DFT results

[r²SCAN+rVV10 shifted to the HSE06 gap] Rb4Ce3TbS8 in R-3m (remark: 4f levels left out): direct absorption edge (α = 1 μm⁻¹) = 2.99 eV, calculated absorption onset energy minus bandgap = 0.11 eV, direct absorption edge (α = 10 μm⁻¹) = 5.31 eV, absorption coefficient at 589 nm from direct transitions = 0.00 per μm, theoretical maximum power conversion efficiency of a 0.5 μm thick solar cell from direct absorption = 4.1 %
[r²SCAN+rVV10 shifted to the HSE06 gap] AgTlTeO₃ in Iba2, no. 45: direct absorption edge (α = 1 μm⁻¹) = 3.36 eV, calculated absorption onset energy minus bandgap = 0.08 eV, direct absorption edge (α = 10 μm⁻¹) = 3.64 eV, absorption coefficient at 589 nm from direct transitions = 0.00 per μm, theoretical maximum power conversion efficiency of a 0.5 μm thick solar cell from direct absorption = 1.9 %
[r²SCAN+rVV10 shifted to the HSE06 gap] CsRbB2Cl8 in P-3: direct absorption edge (α = 1 μm⁻¹) = 7.62 eV, calculated absorption onset energy minus bandgap = 0.35 eV, direct absorption edge (α = 10 μm⁻¹) = 7.78 eV, absorption coefficient at 589 nm from direct transitions = 0.00 per μm, theoretical maximum power conversion efficiency of a 0.5 μm thick solar cell from direct absorption = 0.0 %
[r²SCAN+rVV10 shifted to the HSE06 gap] 12R-lead iodide in R3̄m, no. 166: direct absorption edge (α = 1 μm⁻¹) = 3.25 eV, calculated absorption onset energy minus bandgap = 0.31 eV, direct absorption edge (α = 10 μm⁻¹) = 3.77 eV, absorption coefficient at 589 nm from direct transitions = 0.00 per μm, theoretical maximum power conversion efficiency of a 0.5 μm thick solar cell from direct absorption = 3.1 %
[r²SCAN shifted to the HSE06 gap] Sm₂Te₄O₁₁ in C2/c, no. 15 (remark: 4f levels left out): direct absorption edge (α = 1 μm⁻¹) = 4.80 eV, calculated absorption onset energy minus bandgap = 0.15 eV, direct absorption edge (α = 10 μm⁻¹) = 4.91 eV, absorption coefficient at 589 nm from direct transitions = 0.00 per μm, theoretical maximum power conversion efficiency of a 0.5 μm thick solar cell from direct absorption = 0.0 %
[r²SCAN shifted to the HSE06 gap] Mg₃SnC₄O₁₂ in R32, no. 155: direct absorption edge (α = 1 μm⁻¹) = 5.20 eV, calculated absorption onset energy minus bandgap = 0.00 eV, direct absorption edge (α = 10 μm⁻¹) = 5.26 eV, absorption coefficient at 589 nm from direct transitions = 0.00 per μm, theoretical maximum power conversion efficiency of a 0.5 μm thick solar cell from direct absorption = 0.0 %
[r²SCAN shifted to the HSE06 gap with spin–orbit coupling] TlK₃Cs₂Br₆ in C2/m, no. 12: direct absorption edge (α = 1 μm⁻¹) = 4.45 eV, calculated absorption onset energy minus bandgap = 0.01 eV, direct absorption edge (α = 10 μm⁻¹) = 4.64 eV, absorption coefficient at 589 nm from direct transitions = 0.00 per μm, theoretical maximum power conversion efficiency of a 0.5 μm thick solar cell from direct absorption = 0.0 %
[r²SCAN shifted to the HSE06 gap] Eu6UO12 in R-3: direct absorption edge (α = 1 μm⁻¹) = 3.27 eV, calculated absorption onset energy minus bandgap = 0.07 eV, direct absorption edge (α = 10 μm⁻¹) = 3.27 eV, absorption coefficient at 589 nm from direct transitions = 0.00 per μm, theoretical maximum power conversion efficiency of a 0.5 μm thick solar cell from direct absorption = 2.4 %